## orthorhombic CoHoC2 (Amm2, no. 38)
DFT-r2SCAN results
superconducting temperature at other mu star without 4f moments (0.10): 0.00 K
superconducting temperature at other mu star without 4f moments (0.16): 0.00 K